FeNiPt [Cmmm]
functional: r2SCAN
formation energy: -0.25 eV per atom